First-principles data

## Al6GaN3As4 (R3m)
r²SCAN results
conventional cell volume (hexagonal axes): 716.1 Å³
number of formula units Z: 3

## Cu2BeSiTe4 (I-42m)
r2SCAN+rVV10 results
conventional cell volume (16 atoms): 396.2 Å³

## La4PdIn (F-43m)
r²SCAN results
conventional cell volume: 3013 Å³
number of formula units Z: 16
volume per atom: 31.39 Å³

## GaAl2P2Sb (I-4m2)
r²SCAN results
conventional cell volume (12 atoms): 277.9 Å³

## Pd3Ag3Sn2 (Pmm2)
LDA results
conventional cell volume (8 atoms): 130.2 Å³

## LaCoC (P4/mmm)
r²SCAN results
conventional cell volume: 53.61 Å³
number of formula units Z: 1

## Si3As4 (I-43d)
PET-MAD-S 1.6 (machine-learned potential) results
conventional cell volume: 596.9 Å³
number of atoms in the cell: 28
volume per atom: 21.32 Å³

## Bi2O3 (P-3m1)
GGA-PBEsol results
conventional cell volume (Z = 1): 75.96 Å³
volume per atom: 15.19 Å³